Computed values

formula & space group & functional & weighted electron mobility μ(m*$_{DOS}$/m$_e$)^(3/2) [cm²/(V s)] & hole weighted mobility μ$_w$ (mobility × DOS mass^(3/2)) [cm²/(V s)] & μ$_p$ in the basal plane of a uniaxial (tetragonal, trigonal or hexagonal) crystal [cm²/(V s)] & electron mobility μ$_n$ parallel to c (tetragonal, trigonal or hexagonal symmetry) [cm²/(V s)] & ambipolar charge-carrier mobility (μ$_{amb}$) [cm²/(V s)] \\
\hline
Zn$_2$TeSe & I$\bar{4}$2d & PBEsol, with HSE06's band energies & 44 & 40 & 84 & 970 & 174 \\